B2Ba2CaS3Se3 [P1]
functional: PBEsol
mean electron effective mass: 0.85 m_e

rock-salt RbH [Fm-3m], interstitial H
functional: HSE06
transition level above valence band (+1/-1): 2.73 eV
transition level below conduction band (+1/-1): 1.17 eV

C5H9N2O4P [P21]
functional: r2SCAN+rVV10
field gradient Vzz (P): -2.54 ×10²¹ V/m²
field gradient's asymmetry (P): 0.41

Ag3GaLa2 [Imm2]
functional: r²SCAN
mean Bader basin volume (La): 24.7 Å³
mean Bader basin volume (Ag): 26.5 Å³
mean Bader basin volume (Ga): 23.2 Å³

Ag2Al3Cu [P3m1]
functional: PBEsol
density of states within about 0.2 eV of the Fermi level: 0.298 states/eV per atom

Sc5Ru3 [P63/mcm]
functional: r²SCAN
shear modulus: 39 GPa
Young's modulus: 104 GPa

CrO4V [P2_1]
functional: r2SCAN+U
field gradient Vzz (Cr): -0.82 ×10²¹ V/m²
field gradient's asymmetry (Cr): 0.96
quadrupole coupling size (Cr): 2.98 MHz
highest NQR line (Cr): 1.70 MHz
field gradient Vzz (V): -5.05 ×10²¹ V/m²
field gradient's asymmetry (V): 0.70

Pt2SSe [Fmmm]
functional: HSE06
calculated band gap: 1.42 eV

NTiV [P31m]
functional: r²SCAN
formation energy: -1.26 eV/atom

orthorhombic PdSe2, free carriers (electrons)
functional: r2SCAN with spin–orbit coupling
remark: The undoped crystal's own electrons and holes change the coefficient by 10 μV/K or more up to 10²⁰ per cm³ at 300 K, up to 10²⁰ at 600 K and up to 10²⁰ at 900 K, and the second set's often at heavier doping and lower temperature too. Those values hang on the overlap, and on giving electrons and holes the same relaxation time. r2SCAN can close a real gap. HSE06 gives these bands a gap of 0.57 eV
highest power factor over relaxation time (300 K): 9.3 ×10¹⁰ W/(m K² s)
highest power factor over relaxation time (600 K): 25 ×10¹⁰ W/(m K² s)
highest power factor over relaxation time (900 K): 44 ×10¹⁰ W/(m K² s)

Sc2PtAg [P4/mmm]
functional: r²SCAN
absorption of a small sphere in water (400 to 700 nm): 29 μm²/μm³
absorption of a small sphere in water (700 to 1350 nm): 7.5 μm²/μm³

Se2Te4V3 [C2/m]
functional: r2SCAN+rVV10
exfoliation energy: 27.3 meV/Å²
exfoliation energy without the dispersion term: 9.18 meV/Å²